{"formula": "Y₃NiIn₃Si₂", "sg": "P-62m", "xc": "DFT-r2SCAN", "electric field gradient (EFG) V_zz at yttrium nuclei [×10²¹ V/m²]": -1.40, "asymmetry parameter η of the Y EFG tensor": 0.58, "electric field gradient (EFG) V_zz at nickel nuclei [×10²¹ V/m²]": 1.52, "asymmetry parameter η of the Ni EFG tensor": 0.00, "Ni quadrupolar coupling magnitude [MHz]": 5.96, "highest nuclear quadrupole resonance frequency of nickel [MHz]": 2.98}
{"formula": "TaNbGeSi3", "sg": "P4mm", "xc": "DFT-PBEsol", "ΔE_f [eV atom⁻¹]": -0.5}
{"formula": "hexagonal Ti₅Si₃(10-10) on ferroelectric orthorhombic ZrO₂(110)", "xc": "r²SCAN+rVV10", "remark": "this method failed a lab check: work of separation", "interfacial work of separation [J m⁻²]": 3.01}
{"formula": "InSe₂O₅F", "sg": "C222₁", "xc": "DFT-r2SCAN", "In root mean square displacement (1D RMSD) at 0 K [Å]": 0.037, "Se root mean square displacement (1D RMSD) at 0 K [Å]": 0.041, "O root mean square displacement (1D RMSD) at 0 K [Å]": 0.066, "F root mean square displacement (1D RMSD) at 0 K [Å]": 0.068}
{"formula": "CaSc₂O₄ (calcium scandate)", "sg": "Pnma", "xc": "DFT-r2SCAN", "Frohlich parameter (hole)": 3.9, "Fröhlich α for electrons": 2.6}
{"formula": "Cs₂Ni₃Se₄", "sg": "Fmmm", "case": "conduction-band electrons", "xc": "HSE06 + SOC", "S (900 K, doping 1e+18 cm⁻³) [μV K⁻¹]": -753, "S (900 K, doping 1e+19 cm⁻³) [μV K⁻¹]": -555, "S (900 K, doping 1e+20 cm⁻³) [μV K⁻¹]": -357, "S (900 K, doping 1e+21 cm⁻³) [μV K⁻¹]": -161}
{"formula": "Y₃HfN₄", "sg": "Cmmm", "xc": "DFT-r2SCAN", "unscreened plasma energy ħω_pl [eV]": 4.9, "RMS Fermi speed [×10⁶ m/s]": 0.93, "N(E_F) for both spins [per eV per atom]": 0.15, "EPC constant λ": 0.33, "electron-phonon coupling parameter for transport": 0.40, "λ_tr-weighted median phonon energy [meV]": 45}
{"formula": "breyite (CaSiO3)", "sg": "P-1", "case": "Sn substituting for Si (site 1 of 3), 1 in 6", "xc": "DFT (LDA)", "remark": "doubtful: it includes the strain energy of another functional's geometry", "ΔE_sub [eV]": 5.3}
{"formula": "Y₂Pt₃AlSi₄", "sg": "P-4m2", "xc": "DFT-r2SCAN", "cell volume per atom [A^3/atom]": 17}
{"formula": "Ti2TaNbC4", "sg": "I4/mmm", "case": "P substituting for C (next to 2 Nb, 2 Ta and 2 Ti), 1 in 16", "xc": "DFT-HSE06", "density of electronic states g(E) within roughly 0.4 eV on either side of the Fermi level [states/eV per atom]": 0.226}
{"formula": "KPrP₄O₁₂", "sg": "P2₁", "xc": "DFT-r2SCAN", "electron Fröhlich coupling constant": 3.04, "electron polaron binding energy [meV]": 180, "electron polaron effective mass [m0]": 1.1, "dimensionless Fröhlich hole–phonon coupling constant": 9.50, "average LO phonon energy [meV]": 57}
{"formula": "Sn₄PbSi₃", "sg": "R3m", "xc": "DFT-PBEsol", "lowest optical phonon frequency at Γ (imaginary shown as negative) [cm^-1]": 27.83}